Task: estimate the DFT-HSE06 result for Ag3Mo3O9(AsO4) (P-1).
Answer: theoretical energy band gap 2.81 eV

Q: What does DFT-r2SCAN give for Zr3RuO(010) surface (Cmcm) (half a plane of O termination above Zr)?
A: The outward shift δz of outer O atoms with respect to mid-slab is -0.24 Å.

Task: estimate the r2SCAN+D3(BJ) result for Al2SeS (R3m).
Answer: lowest optical-branch frequency at the BZ center (negative for an imaginary mode) 79.65 cm-1

Task: estimate the r2SCANh result for AgCuHgSnSe4 (I-4).
Answer: theoretical energy band gap 0.33 eV

Task: estimate the r2SCAN with HSE06 band edges result for As substituting for O (AsO) in cubic dysprosium oxide (defect formation energy minimized over growth conditions) (remark: further charges may be stable).
Answer: defect formation energy at the valence band maximum (q = +3) -3.52 eV, defect formation energy at the valence band maximum (q = +2) -1.34 eV, defect formation energy at the valence band maximum (q = +1) 0.48 eV, defect formation energy at the valence band maximum (q = 0) 3.87 eV and defect formation energy at the valence band maximum (q = -1) 7.23 eV

Task: estimate the DFT-r2SCAN result for V2PdAu2 (Immm).
Answer: shear modulus μ 57 GPa and tensile modulus 151 GPa

Task: estimate the G0W0 from r2SCAN result for Rb4Bi4O11F (I4/mmm).
Answer: G0W0/r2SCAN relative band narrowing at E_F -26 %, occupied band width W_occ (G0W0 starting from r²SCAN) 12.30 eV and quasiparticle residue Z_F at the Fermi surface in G₀W₀ starting from r2SCAN 0.62

Q: What does r2SCAN + SOC give for p-type transport in YAgSn (P6_3mc) (remark: The undoped crystal's own electrons and holes change the coefficient by 10 μV/K or more up to 10²⁰ per cm³ at 300 K, up to 10²⁰ at 600 K and up to 10²¹ at 900 K, and the second set's often at heavier doping and lower temperature too. Those values, of which some even have their sign reversed, hang on the overlap, and on giving electrons and holes the same relaxation time. r2SCAN can close a real gap. HSE06 gives these bands no gap)?
A: The Seebeck coefficient at 600 K and a carrier concentration of 1e+18 cm⁻³ is -26 μV/K, the Seebeck coefficient at 600 K and a carrier concentration of 1e+19 cm⁻³ is -26 μV/K, the Seebeck coefficient at 600 K and a carrier concentration of 1e+20 cm⁻³ is -24 μV/K and the Seebeck coefficient at 600 K and a carrier concentration of 1e+21 cm⁻³ is 24 μV/K.